Simulation summary

Al3As3In2P2 in R3m by DFT-r2SCAN -> volume of the unit cell (hexagonal axes) 719.6 Å³, number of formula units Z 3